First-principles data

## GeV4Te4S4 (F-43m)
r2SCAN meta-GGA results
average frequency weighted by the Ge partial VDOS: 190 cm-1
average frequency weighted by the V partial VDOS: 214 cm-1
average frequency weighted by the Te partial VDOS: 113 cm-1
average frequency weighted by the S partial VDOS: 252 cm-1

## Rb2K2V2O7 (C2/m)
r2SCAN shifted to the HSE06 gap results
E_onset (direct absorption, α = 1/μm): 5.10 eV
calculated excess of the optical onset over the energy gap: 0.03 eV
E_onset (direct absorption, α = 10/μm): 5.29 eV
589 nm absorption coefficient due to k-conserving transitions: 0.00 per μm
limiting efficiency of a 0.5-micrometre-thick solar cell based on the direct absorption spectrum: 0.0 %

## MgTiPt2Sb2 (I-42d, No. 122)
r2SCAN meta-GGA results
bulk modulus: 127 GPa

## Ba2PtZn3 (Fmmm, No. 69), (111) face, 2 Zn termination above 2 Ba
r2SCAN meta-GGA results
vertical relaxation of surface zinc (negative towards the centre of the slab): -0.22 Å